AlWO5 (aluminum tungsten oxide) (P-1) by r2SCAN+rVV10 -> crystal density 6.57 g/cm³, energy relative to the most stable decomposition products 74 meV atom⁻¹, energy of cohesion 6.24 eV/atom